DFT results

| crystal | space group | functional | result |
|---|---|---|---|
| Cs3K2CuSb2 | R-3m | r2SCAN+rVV10 | mean Bader basin volume (Cs) 39.5 Å³; mean Bader basin volume (K) 24.1 Å³; mean Bader basin volume (Cu) 23.9 Å³; mean Bader basin volume (Sb) 60.4 Å³ |
| Sr3Bi2 | R-3c | r2SCAN+rVV10 | mean Bader basin volume (Sr) 25.5 Å³; mean Bader basin volume (Bi) 75.5 Å³ |
| Na3Mn2Se4 | C2/c | r2SCAN+rVV10 | mean Bader basin volume (Na) 9.8 Å³; mean Bader basin volume (Mn) 13.9 Å³; mean Bader basin volume (Se) 38.6 Å³ |
| PaNpO4 | R-3m | r2SCAN+U | mean Bader basin volume (Pa) 15.1 Å³; mean Bader basin volume (Np) 17.6 Å³; mean Bader basin volume (O) 12.6 Å³ |